At the r²SCAN level, FeNi2Ir (Pmmn) shows an E_hull of 25 meV per atom, a cohesive energy (E_coh) of 5.37 eV/atom, a N(EF) of 0.38 per eV per atom, a band value of the electronic specific heat coefficient of 3.60 mJ/(mol K²), a theoretical density of 12.69 g/cm3 and an energy of formation including the spin-orbit interaction of -0.102 eV/atom.
According to r²SCAN, Gd2Sc2Ga2O (I4/mmm) has an E_hull of 0.0 meV per atom, a cohesive energy (E_coh) of 4.94 eV/atom, a N(EF) of 0.34 per eV per atom, a band value of the electronic specific heat coefficient of 5.67 mJ/(mol K²) and a theoretical density of 6.46 g/cm3.
According to r²SCAN, CoRhAl2 (P4/mmm) has an E_hull of 8 meV per atom, a cohesive energy (E_coh) of 5.18 eV/atom, a N(EF) of 0.22 per eV per atom, a band value of the electronic specific heat coefficient of 2.08 mJ/(mol K²) and a theoretical density of 7.27 g/cm3.
According to r²SCAN, MgMnAl9 (P63/mmc) has an E_hull of 149 meV per atom, a cohesive energy (E_coh) of 3.33 eV/atom, a N(EF) of 0.48 per eV per atom, a band value of the electronic specific heat coefficient of 12.3 mJ/(mol K²) and a theoretical density of 2.77 g/cm3.
At the r²SCAN level, TiNiB3 (Cmcm) shows an E_hull of 46 meV per atom, a cohesive energy (E_coh) of 6.30 eV/atom, a N(EF) of 0.32 per eV per atom, a band value of the electronic specific heat coefficient of 3.75 mJ/(mol K²) and a theoretical density of 5.55 g/cm3.
At the r²SCAN level, La3Ge3Si (Imm2) shows an E_hull of 36 meV per atom, a cohesive energy (E_coh) of 4.85 eV/atom, a N(EF) of 0.50 per eV per atom, a band value of the electronic specific heat coefficient of 8.26 mJ/(mol K²) and a theoretical density of 6.24 g/cm3.
According to r²SCAN, Zr4FeAu (P4/mcc) has an E_hull of 94 meV per atom, a cohesive energy (E_coh) of 5.35 eV/atom, a N(EF) of 0.65 per eV per atom, a band value of the electronic specific heat coefficient of 9.24 mJ/(mol K²), a theoretical density of 8.46 g/cm3 and an energy of formation including the spin-orbit interaction of -0.224 eV/atom.
According to r²SCAN, La2RhPd3P4 (P-4m2) has an E_hull of 96 meV per atom, a cohesive energy (E_coh) of 4.98 eV/atom, a N(EF) of 0.41 per eV per atom, a band value of the electronic specific heat coefficient of 9.5 mJ/(mol K²) and a theoretical density of 7.70 g/cm3.
According to r2SCAN+rVV10, Y8SbAs3Te4 (R-3m) has an E_hull of 19 meV per atom, a cohesive energy (E_coh) of 5.25 eV/atom, a N(EF) of 0.38 per eV per atom, a band value of the electronic specific heat coefficient of 14.2 mJ/(mol K²), a theoretical density of 5.95 g/cm3 and an energy of formation including the spin-orbit interaction of -1.699 eV/atom.
According to r²SCAN, Mg2Rh12As7 (P-6) has an E_hull of 42 meV per atom, a cohesive energy (E_coh) of 4.78 eV/atom, a N(EF) of 0.47 per eV per atom, a band value of the electronic specific heat coefficient of 23.3 mJ/(mol K²) and a theoretical density of 9.35 g/cm3.
According to r²SCAN, LaAuZn2 (F-43m) has an E_hull of 168 meV per atom, a cohesive energy (E_coh) of 3.00 eV/atom, a N(EF) of 0.43 per eV per atom, a band value of the electronic specific heat coefficient of 4.08 mJ/(mol K²), a theoretical density of 9.20 g/cm3 and an energy of formation including the spin-orbit interaction of -0.432 eV/atom.
According to r²SCAN, CuMnTeO6 (P42nm) has an E_hull of 4 meV per atom, a cohesive energy (E_coh) of 4.22 eV/atom, a N(EF) of 0.16 per eV per atom, a band value of the electronic specific heat coefficient of 3.42 mJ/(mol K²), a theoretical density of 6.11 g/cm3 and an energy of formation including the spin-orbit interaction of -1.271 eV/atom.